DFT results

Crystal & Space group & Case & Theory & Remark & Result & observed \\
\hline
H1 Li6 O5 P1 & F$\bar{4}$3m, No. 216 & - & r²SCAN shifted to the HSE06 gap & - & onset of direct absorption at 10 per μm 5.95 eV; direct absorption at 589 nm 0.00 per μm; efficiency of an ideal solar cell 0.5 μm thick by direct absorption 0.0 % & - \\
Ba3 S5 Ti1 & I4/mcm, No. 140 & neutral S vacancy, Wyckoff position 4c at (0, 0, 0), S-rich limit & r²SCAN+rVV10 & - & defect formation energy 3.23 eV & - \\
Sr2ScAg3Sb4 & P-4m2 & - & r²SCAN+rVV10 & - & mean interband ε2 from 800 to 2500 nm 6.0 & - \\
hafnium(IV) oxide & Pca2$_{1}$, No. 29 & pair made of a substitutional Al impurity at the Hf site and a substitutional Zr impurity at the Hf site & r²SCAN & - & transition level above valence band (+1/0) -0.12 eV; transition level above valence band (0/-1) 0.33 eV & - \\
Eu1 O10 Si3 Y2 & P$\bar{1}$, No. 2 & - & r²SCAN & - & energy of formation -3.42 eV/atom & - \\
K3 Na1 Se8 Sn3 & P4/nbm, No. 125 & - & HSE06+D3 & - & lattice constant a 7.937 Å; lattice constant c 13.524 Å & - \\
Ba2CaB6O12 & R-3c & - & r²SCAN & - & mean phonon frequency (Ba) 98 cm-1; mean phonon frequency (Ca) 226 cm-1; mean phonon frequency (B) 908 cm-1; mean phonon frequency (O) 514 cm-1 & - \\
Ruddlesden-Popper distrontium titanate & I4/mmm, No. 139 & positive charge carriers (holes) & HSE06 + SOC & - & Seebeck coefficient at 300 K (doping 1e+18 per cm³) 649 μV/K; Seebeck coefficient at 300 K (doping 1e+19 per cm³) 451 μV/K; Seebeck coefficient at 300 K (doping 1e+20 per cm³) 260 μV/K; Seebeck coefficient at 300 K (doping 1e+21 per cm³) 115 μV/K & - \\
Ba2 Ga1 O4 & I4/mmm, No. 139 & - & HSEsol & - & calculated band gap 0.00 eV & - \\
Cr3Ti(PO4)6 & P1 & - & r²SCAN+U & - & magnetisation 0.11 T & - \\
Ag1 Cu3 In1 & Cm, No. 8 & at 5 gigapascals & r²SCAN & without LO-TO splitting & top optical phonon 213 cm-1 & - \\
Ni2 Pd1 Sc4 & R$\bar{3}$m, No. 166 & - & r²SCAN & - & unscreened plasma energy of free electrons 3.73 eV; lowest plasmon 12.19 eV; plasmonic quality −ε1/ε2 at 633 nm 0.14; sunlight absorbed by an opaque piece 45 %; daylight through a 10 nm film 38 %; width of hyperbolic range 0.00 eV & - \\
Mn & Im-3m & - & r²SCAN & - & energy of formation 0.00 eV/atom & Mn (β, P4332): formation enthalpy 2 kJ/mol (298 K) \\
Fe3 Ir4 Si1 & I4/mmm, No. 139 & - & r²SCAN & not the ground state; doubtful: it relaxed to a cell whose proportions differ from the given one's by over 8% & density of states within about 0.2 eV of the Fermi level 0.473 states/eV per atom; spin polarisation near the Fermi level -31.97 %; shear modulus (Hill average) 91.06 GPa; Young's modulus (Hill average) 243.7 GPa; elastic constant C11 366.3 GPa; elastic constant C12 168.8 GPa & - \\
N1 Ti3 Zr1 & Pm$\bar{3}$m, No. 221 & - & r²SCAN & - & bulk modulus 154 GPa & - \\
Tm1 Zn2 & Imma, No. 74 & - & r²SCAN & - & plasma frequency 4.48 eV; rms Fermi velocity 5.67 ×10⁵ m/s; resistivity times mean free path 14.7 ×10⁻¹⁶ Ω m²; lowest plasma frequency 3.84 eV; highest plasma frequency 5.14 eV; resistivity times mean free path along best axis 12.5 ×10⁻¹⁶ Ω m² & - \\
Ag1 Ba2 Sb1 & Fm$\bar{3}$m, No. 225 & Sb vacancy & r²SCAN+rVV10 with HSE06 band edges & - & transition level above valence band (+1/0) 0.47 eV; transition level below conduction band (+1/0) 0.00 eV & - \\
Ag6 Sn1 Sr2 & P$\bar{3}$m1, No. 164 & - & r²SCAN & - & unscreened plasma energy of free electrons 4.02 eV; least unscreened plasma energy over polarisations 3.83 eV; lowest plasmon 8.41 eV; plasmonic quality −ε1/ε2 at 633 nm 0.75; sunlight absorbed by an opaque piece 30 %; daylight through a 10 nm film 31 % & - \\
Ag3 N1 Pd1 & Pm$\bar{3}$m, No. 221 & - & HSE12s+SOC & - & calculated band gap 0.00 eV & - \\
Ca2YCu & Cmcm & - & r²SCAN & - & density 2.98 g/cm³; energy above competing phases 37 meV/atom; cohesive energy 3.14 eV/atom; states at Fermi level 1.15 per eV per atom & - \\
As5 Cu4 Y2 & I4/mmm, No. 139 & ε_[110] = -0.8%, uniaxial & r²SCAN & - & mean transverse strain 0.260 % & - \\
In1 Pd7 & I4/mmm, No. 139 & - & GGA-PBEsol & - & density of states within about 0.2 eV of the Fermi level 1.279 states/eV per atom & - \\
D022 HfGa$_{3}$ & - & - & PBEsol + SOC & - & electron phonon coupling lambda 0.27; three lowest branches share of lambda 33 %; superconducting temperature 0.00 K; superconducting temperature anisotropic 0.00 K; Sommerfeld coefficient with phonon enhancement 3.0 mJ/(K² mol of formula units); states of both spins at Fermi level 0.25 per eV per atom & - \\
Al(001) on a ZnO(10$\bar{1}$0) (wurtzite type) substrate & - & - & r²SCAN+rVV10 & this method failed its lab check & work of separation 1.85 J/m²; work of adhesion (at most twice the metal's surface energy) 1.85 J/m²; contact angle 57 degrees & - \\